DFT results

orthorhombic chromium oxide hydroxide (Pmn21, No. 31) was studied in derived from displacements and Berry phases for the dielectric response (r²SCAN+U), where its mean frequency of the polar vibrations equals 473 cm⁻¹.